LaPd2PtAuAg (Cm) by BEEF-vdW -> density of states within about 0.4 eV of the Fermi level 0.530 states/eV per atom, energy of mixing from LaPd2Pt2Ag and LaPd2Au2Ag in the Imm2 structure 0.379 meV/atom
CoNi7Si2Ge2 (Pm), at a pressure of 10 GPa by PBEsol -> density of states within about 0.4 eV of the Fermi level 0.447 states/eV per atom
MnCr (Pm-3m), 1:1 superlattice by r²SCAN (remark: doubtful) -> density of states within about 0.4 eV of the Fermi level 0.750 states/eV per atom, spin polarisation near the Fermi level -5.94 %, largest spin moment on one atom 3.791 μB
Ge5Si2C (Cmm2), neutral Ge vacancy (site 3 of 3), 32-atom cell by r²SCAN -> density of states within about 0.4 eV of the Fermi level 0.224 states/eV per atom
Pt6SnPb (R-3m), 2:2 superlattice by rMS-RPBEl -> density of states within about 0.4 eV of the Fermi level 0.353 states/eV per atom
Y3C2 (C2/m) by optPBE-vdW -> density of states within about 0.4 eV of the Fermi level 0.483 states/eV per atom
Ti4TaC4 (I4/m), neutral H interstitial, 36-atom cell by HSE06 -> density of states within about 0.4 eV of the Fermi level 0.281 states/eV per atom
NiAs-type IrSn (P63/mmc) by AM05 -> density of states within about 0.4 eV of the Fermi level 0.430 states/eV per atom
Ti5Co6Ni (Immm), at a pressure of 1.5 GPa by LDA -> density of states within about 0.4 eV of the Fermi level 0.816 states/eV per atom
Mg2Sc3Pd3 (P6_3/mcm), neutral palladium antisite on the scandium site, supercell of 32 atoms by r2SCAN+SOC -> density of states within about 0.4 eV of the Fermi level 0.652 states/eV per atom
Ga3AlN3As (Pm), Sn substituting for Ga (site 4 of 6), 1 in 12 by r²SCAN -> density of states within about 0.4 eV of the Fermi level 0.052 states/eV per atom
Mg2HgO3 (P2/m), using the Mg2CdO3 cell parameters by WC -> density of states within about 0.4 eV of the Fermi level 0.131 states/eV per atom